Simulation summary

formula & space group & functional & result \\
\hline
Na₂Ag₂UTe₄ & C2/m, No. 12 & r2SCAN+rVV10 & first-neighbor distance r(Ag–Te) 2.79 Å; first-neighbor distance r(U–Te) 3.07 Å; first-neighbor distance r(Na–Te) 3.19 Å \\
Y$_2$MgIr$_3$Ge$_4$ & P-4m2 & r²SCAN & first-neighbor distance r(Ir–Ge) 2.41 Å; first-neighbor distance r(Mg–Ge) 2.59 Å; first-neighbor distance r(Y–Ir) 3.19 Å \\
sodium peroxydisulfate & P-1 & r²SCAN & first-neighbor distance r(S–O) 1.45 Å; O–O nearest-neighbor distance 1.48 Å; first-neighbor distance r(Na–O) 2.35 Å \\
ZrNiAl & P-62c & r²SCAN & first-neighbor distance r(Ni–Al) 2.43 Å; first-neighbor distance r(Zr–Ni) 2.70 Å \\
Pb2(HF2)F3 & Cmcm & r2SCAN+rVV10 & first-neighbor distance r(H–F) 1.13 Å; first-neighbor distance r(Pb–F) 2.26 Å \\
YbAl$_2$Si$_2$ & P-3m1 & r²SCAN & first-neighbor distance r(Al–Si) 2.50 Å; first-neighbor distance r(Yb–Si) 2.96 Å \\
HfZr$_2$NiPt$_2$Al$_3$ & Amm2 & r²SCAN & first-neighbor distance r(Ni–Al) 2.46 Å; first-neighbor distance r(Pt–Al) 2.72 Å; first-neighbor distance r(Hf–Pt) 2.78 Å; first-neighbor distance r(Zr–Pt) 2.80 Å \\
Y$_{20}$Si$_{12}$C & P2/m & r²SCAN & first-neighbor distance r(Y–C) 2.46 Å; first-neighbor distance r(Y–Si) 2.91 Å \\
KNaAgCl3 & P21/m & r2SCAN+rVV10 & first-neighbor distance r(Ag–Cl) 2.54 Å; first-neighbor distance r(Na–Cl) 2.69 Å; first-neighbor distance r(K–Cl) 3.05 Å \\
Cs$_2$Pr$_2$ZrSe$_6$ & C2/m & r2SCAN+rVV10 & first-neighbor distance r(Zr–Se) 2.73 Å; first-neighbor distance r(Pr–Se) 2.97 Å; first-neighbor distance r(Cs–Se) 3.56 Å \\
TiPd$_9$Zn$_2$ & P4/mmm & r²SCAN & first-neighbor distance r(Pd–Zn) 2.71 Å; Pd–Pd nearest-neighbor distance 2.73 Å; first-neighbor distance r(Ti–Pd) 2.73 Å \\
GdYCBr$_2$ & P3m1 & r2SCAN+rVV10 & first-neighbor distance r(Y–C) 2.55 Å; first-neighbor distance r(Gd–C) 2.56 Å; first-neighbor distance r(Y–Br) 2.89 Å; first-neighbor distance r(Gd–Br) 2.92 Å \\